Calculated properties

We ran PET-OMat-S (machine-learned potential) on Ni4SiGe3 [Pm] and found that its conventional cell volume is 106.1 Å³, its number of atoms in the cell is 8 and its volume per atom is 13.26 Å³.

When cubic MgRhBi [F-43m] is calculated with r²SCAN, the cell volume is 256.8 Å³ and the number of formula units Z is 4.

When tetragonal CaNi2Be2 [I4/mmm] is calculated with r²SCAN, the unit cell volume (10 atoms) is 135.1 Å³ and the volume per atom is 13.51 Å³.

We ran r²SCAN+rVV10 on orthorhombic Ge3AsTe4 [Imm2] and found that its unit cell volume is 417.0 Å³, its number of atoms in the cell is 16 and its volume per atom is 26.06 Å³.

When NaCa3IrO6 [R-3c] is calculated with r²SCAN, the volume of the conventional unit cell (hexagonal axes) is 820.4 Å³ and the number of atoms in the cell is 66.

We ran r²SCAN on tetragonal K5La4Si4O16F [I-4] and found that its unit cell volume (Z = 2) is 867.0 Å³ and its volume per atom is 14.45 Å³.

We ran r²SCAN on rhombohedral BaSi4 [R-3m] and found that its volume of the conventional unit cell (hexagonal axes, Z = 3) is 354.9 Å³.

When LaNi4Si [Cmmm] is calculated with GGA-PBEsol, the unit cell volume (Z = 2) is 167.0 Å³ and the volume per atom is 13.92 Å³.